{"compound": "rhombohedral BaGa2Sb2", "space_group": "R-3m, no. 166", "method": "r²SCAN+rVV10", "principal component of the electric field gradient at the gallium site [×10²¹ V/m²]": -5.49, "Ga quadrupolar asymmetry parameter ηQ": 0.00, "Ga quadrupolar coupling constant CQ (absolute value) [MHz]": 22.7, "position of the highest-frequency peak in the gallium NQR spectrum [MHz]": 11.4, "principal component of the electric field gradient at the antimony site [×10²¹ V/m²]": -16.3}